formula, symmetry, functional, "volume dependence of the magnetic moment, ∂ln m/∂ln V", hydrostatic bulk modulus [GPa]
Hf2TiSi2, P4/mbm, DFT (r2SCAN), 2.64, 151
MnRh4Al3, I4/mmm, DFT (r2SCAN), 0.30, 205
V3Cr2Co, P4/mmm, DFT (r2SCAN), 4.49, 163
WFeRhPt, I-4m2, DFT (r2SCAN), 0.99, 271